Computed values

fergusonite LaNbO₄ by PBE0 -> volume of the conventional unit cell (Z = 4) 333.8 Å³
trigonal MgZn₂O₃ in P3̄m1 by HSE06 -> volume of the conventional unit cell 115.8 Å³, number of formula units Z 2, volume per atom 9.650 Å³
orthorhombic Pd₂Ga in Pnma by HSE06+D3 -> volume of the conventional unit cell 167.0 Å³, number of atoms in the cell 12
monoclinic CsZnAs in C2/m by r²SCAN -> volume of the conventional unit cell (12 atoms) 397.6 Å³
monoclinic C₅H₄N₂Se₂ in P2₁/m by r2SCAN+D3(BJ) -> volume of the conventional unit cell 306.3 Å³, number of formula units Z 2
triclinic Ti₁₆Sn₃WO₄₀ in P1 by r²SCAN -> volume of the conventional unit cell (60 atoms) 644.4 Å³, volume per atom 10.74 Å³
Mg8Sc15SbO32 in R-3m by r2SCAN0 -> volume of the conventional unit cell (hexagonal axes, Z = 3) 2009 Å³, volume per atom 11.96 Å³
monoclinic LaLuTaNbO₈ in P2 by r²SCAN -> volume of the conventional unit cell (Z = 1) 154.4 Å³
TiZrN2 in P-6m2 by PET-OMAD-S (machine-learned potential) -> volume of the conventional unit cell 42.08 Å³, number of formula units Z 1
tetragonal FeCo₄ in I4/m by r²SCAN -> volume of the conventional unit cell 111.4 Å³, number of atoms in the cell 10, volume per atom 11.14 Å³
ZrFePt2 in I4/mmm by r²SCAN -> volume of the conventional unit cell (8 atoms) 126.8 Å³, volume per atom 15.85 Å³
orthorhombic Ta₂AuB in Cmcm by r²SCAN -> volume of the conventional unit cell (Z = 4) 229.6 Å³